LDA run on cubic Cu2ZnO4 (Fd-3m, No. 227) (remark: doubtful) finished: volume of the unit cell = 552.1 Å³, number of formula units Z = 8, volume per atom = 9.859 Å³
r2SCAN run on monoclinic ZnIn2SiN4 (Pc, No. 7) finished: volume of the unit cell = 202.7 Å³, number of formula units Z = 2
r2SCAN run on tetragonal CrTaO4 (I4_1md, No. 109) finished: volume of the unit cell = 260.6 Å³, number of atoms in the cell = 24
PBEsol run on monoclinic Hf3Zr5C2N6 (Pm, No. 6) finished: volume of the unit cell (16 atoms) = 189.9 Å³
r2SCAN run on cubic Na13Mg4(CO3)8Cl5 (F23, No. 196) finished: volume of the unit cell (Z = 4) = 2767 Å³
r2SCAN+rVV10 run on triclinic C4H6FKN2O6S (P-1, No. 2) finished: volume of the unit cell (42 atoms) = 422.5 Å³, volume per atom = 10.06 Å³
rSCAN run on cubic ScAgZnAl (F-43m, No. 216) finished: volume of the unit cell = 270.7 Å³, number of formula units Z = 4
r2SCAN run on Cr2GaN (R-3m) finished: volume of the unit cell (hexagonal axes) = 140.7 Å³, number of formula units Z = 3